Simulation summary

[r2SCAN+rVV10] non-crystalline Na2O-SiO2 (molar ratio 20:80) (remark: a learned potential made the glass): mean Born charge (Na) = 1.06 e, mean Born charge (O) = -1.58 e, mean Born charge (Si) = 3.03 e
[DFT-r2SCAN] ScNiPdAl (F-43m): volume = 14.8 Å³ per atom
[DFT-r2SCAN] Sr2CaCu (Cmcm): volume = 38.4 Å³ per atom
[DFT-HSE06] MgTaPd2 (Cmmm) (remark: doubtful: it includes the strain energy of another functional's geometry): formation energy = -0.52 eV per atom
[r2SCAN+rVV10] Ra2BeSb2 (Ibam): field gradient Vzz (Sb) = -10.4 ×10²¹ V/m², field gradient's asymmetry (Sb) = 0.20, quadrupole coupling size (Sb) = 136 MHz, highest NQR line (Sb) = 40.5 MHz
[DFT-r2SCAN] TaV2Pt (P42/mmc): electrons per atom (filled shells, Ta 5d) = 4.1, band centre from the Fermi level (filled shells, Ta 5d) = -2.66 eV, electrons per atom (filled shells, V 3d) = 3.9, band centre from the Fermi level (filled shells, V 3d) = -1.60 eV, electrons per atom (filled shells, Pt 5d) = 8.7, band centre from the Fermi level (filled shells, Pt 5d) = -4.56 eV
[HSEsol+SOC] HfNiSi (I4/mmm): calculated band gap = 0.00 eV
[r2SCAN+rVV10] Sr2ScSb2 (Ibam), 121Sb nuclear gamma resonance (NGR) spectrum: isomer shift against InSb (Sb) = 1.49 mm/s, quadrupole coupling (Sb) = -3.53 mm/s, field gradient Vzz (Sb) = 8.05 ×10²¹ V/m², field gradient's asymmetry (Sb) = 0.22
[r2SCAN+rVV10] Cs3Cu2I5 (Pnma): electron mass (along b) = 0.28 m_e, electron mass (along c) = 0.37 m_e, electron mass (along a) = 0.40 m_e
[r2SCAN+U] Ca2CuPo4O10Cl2 (P-1): formation energy = -1.65 eV per atom
[PET-OMat-S (machine-learned potential)] Nb2IrCo5 (Amm2): volume = 12.7 Å³ per atom
[DFT-r2SCAN] Ba3Al4O9 (P-1), neutral Ba vacancy, 2i site at (0.3, 0.22, 0.46), Ba-rich conditions: unrelaxed formation energy = 10.27 eV, change of net moment = 2 μB
[SG4] Zr2CdZn6 (P6/mmm): lowest optical phonon at the zone centre (negative if imaginary) = 83.65 cm⁻¹
[r2SCAN+rVV10] MoMn2O6 (P-31m): volume = 9.8 Å³ per atom
[DFT-r2SCAN] ScFe2Ga2C (P4/mmm): formation energy = -0.20 eV per atom
[DFT-HSE06] GeS2 (I-42d), +1% biaxial strain in the (100) plane: calculated band gap = 3.80 eV [expt.: unstrained GeS2 (phase not stated): band gap = 3.4 eV]
[DFT-r2SCAN] Re3Pd (P63/mmc): mean interband ε2 from 800 to 2500 nm = 42
[DFT-r2SCAN] PdB2O4 (I-42d): powder d = 0.32 pm/V, largest d with pump and harmonic polarised alike = 0.44 pm/V, Miller ratio = 0.010 pm/V
[DFT-r2SCAN] Mg2HfO4 (C2/m): gap slope with pressure = 22.0 meV/GPa, calculated gap slope with log volume = -3.10 eV, calculated least direct gap slope with log volume = -3.10 eV, hydrostatic bulk modulus = 141 GPa
[DFT-r2SCAN] Ac2InSbO7 (Imma): formation energy = -2.69 eV per atom
[DFT-r2SCAN] Mn2CoAl (F-43m): plasma frequency = 1.07 eV, rms Fermi velocity = 1.52 ×10⁵ m/s, resistivity times mean free path = 68.8 ×10⁻¹⁶ Ω m², spin polarisation of current = 72 %
[DFT-r2SCAN] HfZn3 (P63/mmc): volume = 15.6 Å³ per atom
[r2SCAN with spin–orbit coupling] Sc3SnB (Pm-3m), conduction-band electrons (remark: The undoped crystal's own electrons and holes change the coefficient by 10 μV/K or more up to 10²¹ per cm³ at 300 K, up to 10²¹ at 600 K and up to 10²¹ at 900 K, and the second set's often at heavier doping and lower temperature too. Those values, of which some even have their sign reversed, hang on the overlap, and on giving electrons and holes the same relaxation time. r2SCAN can close a real gap. HSE06 gives these bands no gap): Seebeck coefficient at 300 K (doping 1e+18 per cm³) = 36 μV/K, Seebeck coefficient at 300 K (doping 1e+19 per cm³) = 36 μV/K, Seebeck coefficient at 300 K (doping 1e+20 per cm³) = 35 μV/K, Seebeck coefficient at 300 K (doping 1e+21 per cm³) = -17 μV/K
[OFR2] SrIr2B2 (Fddd): density of states within about 0.2 eV of the Fermi level = 0.174 states/eV per atom
[r2SCAN+rVV10] Im-3m Ta(110) on I-42d ZnGeAs2(110): shortest distance across = 2.52 Å, interface dipole = 0.39 eV
[r2SCAN+rVV10] Ba3P14 (010) with an Ag (100) overlayer, lattice match 3 (remark: this method failed a lab check: work of separation): work of separation = 0.750 J/m²
[DFT-r2SCAN] SrHg2In2 (I4/mmm): states at the Fermi level = 0.38 per eV per atom
[rVV10] C2H2N2O (Pnma) (remark: doubtful: it relaxed to a cell whose proportions differ from the given one's by over 8%): volume = 10.7 Å³ per atom
[DFT-r2SCAN] La3YSc4Sb4 (I4mm): lowest optical phonon at the zone centre (negative if imaginary) = 75.90 cm⁻¹
[DFT-r2SCAN] Sr2InIrO6 (P21/c): sizes of spin moments (with spin-orbit coupling, Ir) = 0.71 μB
[DFT-r2SCAN] Ba2Zn3Al5 (P-4m2): interband ε2 (0.5 eV) = 53, interband ε2 (0.75 eV) = 37, interband ε2 (1 eV) = 23, interband ε2 (1.25 eV) = 19, interband ε2 (1.5 eV) = 25, interband ε2 (2 eV) = 25
[PET-OMAD-S (machine-learned potential)] rhombohedral BaTiO3 (R3m), +2.4% biaxial strain in the (0001) plane, other dimensions held: energy relative to the unstrained cell = 13.38 meV/atom, mean in-plane stress, positive in tension = 6.553 GPa